Simulation summary

formula	symmetry	theory	result
Au5Ti2As2	Cmcm	r²SCAN+rVV10	volume of the unit cell (Z = 16) 2532 Å³
cinnabar-type CdTe	P3_221	DFT (LDA)	cell volume V (Z = 3) 167.9 Å³
Pb2BO3F	P1	DFT (r2SCAN)	unit cell volume (21 atoms) 329.7 Å³; volume per atom 15.70 Å³
CuAuS4	P2/c	hybrid DFT (HSE06)	unit-cell volume (Z = 2) 230.5 Å³; volume per atom 19.21 Å³
FeHfGe	Pnma	DFT (r2SCAN)	unit cell volume (12 atoms) 188.4 Å³
Bi3AsTe6	R3m	DFT (r2SCAN)	conventional cell volume (hexagonal axes, Z = 3) 1040 Å³; volume per atom 34.68 Å³
Si5GeP6	Cm	rVV10	unit cell volume (24 atoms) 509.8 Å³
In2Ag2S3Te	C2	DFT (r2SCAN)	conventional cell volume 426.7 Å³; number of formula units Z 2